DFT results

- cubic RhSn (space group No. 198), at 300 kelvin: r2SCAN size of cubic forces relative to harmonic forces in per cent for classical thermal motion 18, four-phonon percentage of the total scattering rate of heat-carrying phonons 8, wave-like tunneling share of κ_L in percent 5
- ahlfeldite (NiSeO3·2H2O), at 300 kelvin: r2SCAN+U size of cubic forces relative to harmonic forces in per cent for classical thermal motion 18
- rhombohedral O6Ta3Ti (space group No. 148), at 300 kelvin: r2SCAN+U size of cubic forces relative to harmonic forces in per cent for classical thermal motion 13, four-phonon percentage of the total scattering rate of heat-carrying phonons 2, wave-like tunneling share of κ_L in percent 2
- CuAu-I ordered InGaAs2 (space group P-4m2), at 600 K: r2SCAN+rVV10 size of cubic forces relative to harmonic forces in per cent for classical thermal motion 24, four-phonon percentage of the total scattering rate of heat-carrying phonons 21, wave-like tunneling share of κ_L in percent 1
- tetragonal BaIn2La2O7 (space group No. 136), at 300 kelvin: r2SCAN size of cubic forces relative to harmonic forces in per cent for classical thermal motion 17, four-phonon percentage of the total scattering rate of heat-carrying phonons 8, wave-like tunneling share of κ_L in percent 29
- trigonal CaO6SnW (space group No. 163), at 300 kelvin: r2SCAN size of cubic forces relative to harmonic forces in per cent for classical thermal motion 15, four-phonon percentage of the total scattering rate of heat-carrying phonons 5, wave-like tunneling share of κ_L in percent 7
- tetragonal AsCrO6V (space group No. 102), at 300 kelvin: r2SCAN+U size of cubic forces relative to harmonic forces in per cent for classical thermal motion 12, four-phonon percentage of the total scattering rate of heat-carrying phonons 3, wave-like tunneling share of κ_L in percent 2
- hexagonal Ba2CrNbO6 (space group No. 194), at 300 kelvin: r2SCAN+U size of cubic forces relative to harmonic forces in per cent for classical thermal motion 14, four-phonon percentage of the total scattering rate of heat-carrying phonons 4, wave-like tunneling share of κ_L in percent 10